First-principles data

[r2SCAN meta-GGA] La₃Mg₂In₃ intermetallic (Immm, orthorhombic): principal component of the electric field gradient at the magnesium site = -0.26 ×10²¹ V/m², asymmetry parameter η of the Mg EFG tensor = 0.07, magnitude of e²qQ/h at the Mg site = 1.25 MHz, highest pure quadrupole resonance frequency of magnesium = 0.374 MHz
[r²SCAN+rVV10] O2F (Cm): net magnetic moment μ = 0.00 Bohr magnetons per atom
[HSE06 hybrid DFT] sinoite (disilicon dinitride oxide), complex of a H interstitial and a B substitutional on Si (remark: B_Si–H_i(-2) is lower with its parts further apart; shallow levels aren't counted): minimum stable charge = -2 e
[r2SCAN meta-GGA] lanthanum magnesium ruthenium oxide (La₂MgRuO₆) (R3̄, rhombohedral): minimum Ru–O interatomic distance = 1.99 Å, minimum Mg–O interatomic distance = 2.04 Å, minimum La–O interatomic distance = 2.41 Å
[r²SCAN+U+rVV10 shifted to the HSE06 gap] lead copper manganese chloride (PbCuMn₂Cl₈) (Cmmm, orthorhombic): refractive index n_a at 589 nm = 2.52, b-axis refractive index at 589 nm = 1.88, refractive index n in the crystallographic c direction at λ = 589 nm = 2.43
[r2SCAN meta-GGA] lead zirconium oxide (PbZrO₄) (I4₁md, tetragonal), at a temperature of 600 K: ω at 50% κ_ph accumulation = 65 cm⁻¹, ω at 90% κ_ph accumulation = 186 cm⁻¹
[r2SCAN meta-GGA] BaAu4In2Al (R-3m): number of electrons in occupied 5p states per Ba atom = 6.0, barium 5p band centre (filled states only, Fermi level at zero) = -13.78 eV, number of electrons in occupied 5d states per Au atom = 9.7, gold 5d band centre (filled states only, Fermi level at zero) = -4.99 eV, number of electrons in occupied 5s states per In atom = 1.5, indium 5s band centre (filled states only, Fermi level at zero) = -5.44 eV
[r²SCAN shifted to the HSE06 gap] ErBi₂O₄Br (P4/mmm, tetragonal): n_o(589 nm) = 2.39, refractive index n in the crystallographic c direction at λ = 589 nm = 2.31
[r2SCAN meta-GGA] cadmium iridium fluoride (CdIrF₆) (R3̄, rhombohedral): minimum Ir–F interatomic distance = 1.94 Å, minimum Cd–F interatomic distance = 2.23 Å
[rVV10] MoTlOCl₄ (C2, monoclinic), atomically thin sheet, 2-layer-thick film: net magnetic moment μ = 0.14 Bohr magnetons per atom
[r2SCAN meta-GGA] Sr₂ZnGa intermetallic (P2₁/m, monoclinic): bulk modulus K = 30 GPa
[r²SCAN+rVV10 with HSE06 band edges] Fm3̄m Pb(100)/P2₁3 RuGe(100) contact (remark: this method failed a lab check: a barrier's change between two metals on one substrate): electron Schottky barrier = 0.35 eV, hole Schottky barrier = 0.20 eV